Calculated properties

Task: estimate the r²SCAN+rVV10 result for tetragonal Cu2MoSe4 (P-42m, no. 111) (temp. 600 K).
Answer: median group speed of heat-carrying modes in the direction of best heat conduction 1.6 km/s and τ_median of heat carriers along the axis of largest κ 9.4 ps

Q: What does r2SCAN give for calcium ferrite-type magnesium aluminium oxide (temp. 300 K)?
A: The median vg (heat carriers, lowest-κ direction) is 3.7 km/s and the median heat-carrier lifetime in the least thermally conductive direction is 4.9 ps.

Q: What does r²SCAN+rVV10 give for trigonal AlGeSe3 (P-31m, no. 162) (temp. 300 K)?
A: The median group speed of heat-carrying modes in the direction of best heat conduction is 2.5 km/s and the τ_median of heat carriers along the axis of largest κ is 19 ps.

Q: What does r2SCAN give for AuSiAs (C2) (at 600 K)?
A: The median group speed of heat-carrying modes in the direction of best heat conduction is 1.7 km/s and the τ_median of heat carriers along the axis of largest κ is 32 ps.

Q: What does r2SCAN give for AgScSi2O6 (C2/c) (at 300 K)?
A: The median group speed of heat-carrying modes in the direction of best heat conduction is 2.1 km/s and the τ_median of heat carriers along the axis of largest κ is 1.1 ps.

Q: What does r2SCAN give for trigonal AgAsSeO6 (P312, no. 149) (temp. 600 K)?
A: The median vg (heat carriers, lowest-κ direction) is 2.0 km/s and the median heat-carrier lifetime in the least thermally conductive direction is 2.1 ps.

Q: What does r²SCAN+rVV10 give for ScPSe2S2 (P-1) (at 300 K)?
A: The median vg (heat carriers, lowest-κ direction) is 1.2 km/s and the median heat-carrier lifetime in the least thermally conductive direction is 25 ps.

Q: What does r²SCAN+rVV10 give for monoclinic MnSnSe4 (P2/m, no. 10) (temp. 300 K)?
A: The median group speed of heat-carrying modes in the direction of best heat conduction is 2.0 km/s and the τ_median of heat carriers along the axis of largest κ is 20 ps.

Task: estimate the r²SCAN+U+rVV10 result for trigonal iron trichloride (P312, no. 149) (temp. 300 K).
Answer: median vg (heat carriers, lowest-κ direction) 1.7 km/s and median heat-carrier lifetime in the least thermally conductive direction 14 ps

Q: What does r2SCAN give for Cu2ZnO4 (I41/amd) (at 600 K)?
A: The median group speed of heat-carrying modes in the direction of best heat conduction is 3.0 km/s and the τ_median of heat carriers along the axis of largest κ is 5.8 ps.

Task: estimate the r2SCAN result for tetragonal GaOF (P41212, no. 92) (temp. 300 K).
Answer: median group speed of heat-carrying modes in the direction of best heat conduction 3.1 km/s and τ_median of heat carriers along the axis of largest κ 8.4 ps

Task: estimate the r²SCAN+rVV10 result for triclinic AgP15 (P-1, no. 2) (temp. 300 K).
Answer: median group speed of heat-carrying modes in the direction of best heat conduction 2.4 km/s and τ_median of heat carriers along the axis of largest κ 5.8 ps